Computed values

Calculations on Hf2WN3 [Immm] with DFT-PBEsol yield a wavenumber of the lowest-lying optical phonon at the Brillouin zone centre (negative if imaginary) of -77.98 cm^-1.
Calculations on Hf2ZrTi3N6 [C2/m] (+0.8% uniaxial strain along [100]) with DFT-PBEsol yield a wavenumber of the lowest-lying optical phonon at the Brillouin zone centre (negative if imaginary) of 96.47 cm^-1.
With DFT-PBEsol, we obtain for FePd [I41/amd] (-0.5% biaxial strain in the (001) plane) a wavenumber of the lowest-lying optical phonon at the Brillouin zone centre (negative if imaginary) of 163.7 cm^-1.
Calculations on ScNaTe2 [P-421m] (on the lattice of ScAgTe2) with AM05 yield a wavenumber of the lowest-lying optical phonon at the Brillouin zone centre (negative if imaginary) of -74.07 cm^-1.
With PET-OMat-S+D3(BJ) (machine-learned potential), we obtain for In2Te2BrI [Cm] a wavenumber of the lowest-lying optical phonon at the Brillouin zone centre (negative if imaginary) of 20.61 cm^-1.
Calculations on Tl3ClBr2 [P-3m1] with SevenNet-l3i5 (machine-learned potential) yield a wavenumber of the lowest-lying optical phonon at the Brillouin zone centre (negative if imaginary) of 22.95 cm^-1.
With DFT-PBEsol, we obtain for PbWO4 [Cmcm] a wavenumber of the lowest-lying optical phonon at the Brillouin zone centre (negative if imaginary) of -238.2 cm^-1, a ⟨ε∞⟩ of 7.901 and a directionally averaged long-wavelength refractive index of 2.811. In the lab, PbWO4 (I41/a) shows an electronic permittivity of 4.3 (single crystal, in the basal plane, 293 K, infrared reflectivity oscillator fit). In the lab, PbWO4 (stolzite, I41/a) shows a refractive index of 2.2 (at 589 nm, natural mineral).
With DFT-PBEsol, we obtain for Pt5AuIn2 [I4/mmm] a wavenumber of the lowest-lying optical phonon at the Brillouin zone centre (negative if imaginary) of 57.05 cm^-1, an e-ph resistivity at room temperature (I ∥ ab) of 20.93 micro-ohm cm, a phonon contribution to the c-axis resistivity at room temperature of 21.60 micro-ohm cm, an electron-phonon coupling constant λ of 0.285 and an electron mean free path at room temperature of 8.195 nm.
With DFT-r2SCAN, we obtain for Hf3C2 [P-3m1] (on the lattice of Sc3C2) a wavenumber of the lowest-lying optical phonon at the Brillouin zone centre (negative if imaginary) of 73.62 cm^-1.
With MACE-MPA-0 (machine-learned potential), we obtain for LiAgZnSiSe3Te [P1] a wavenumber of the lowest-lying optical phonon at the Brillouin zone centre (negative if imaginary) of 45.87 cm^-1.
Calculations on Ca2MgZn3 [R-3m] with DFT-PBEsol yield a wavenumber of the lowest-lying optical phonon at the Brillouin zone centre (negative if imaginary) of 85.28 cm^-1, an e-ph resistivity at room temperature (I ∥ ab) of 19.79 micro-ohm cm, a phonon contribution to the c-axis resistivity at room temperature of 21.14 micro-ohm cm, an electron-phonon coupling constant λ of 0.521 and an electron mean free path at room temperature of 6.010 nm.
With DFT-r2SCAN, we obtain for MoN2 [P63/mmc] (at 15 GPa) a wavenumber of the lowest-lying optical phonon at the Brillouin zone centre (negative if imaginary) of 160.2 cm^-1, a κl,avg (300 K) of 155.7 W/(m K), a κ_lat ⊥ c at room temperature of 147.8 W/(m K), a c-axis phonon thermal conductivity κph at room temperature of 171.4 W/(m K) and a mean κ_lat of the monoisotopic crystal at room temperature of 230.9 W/(m K).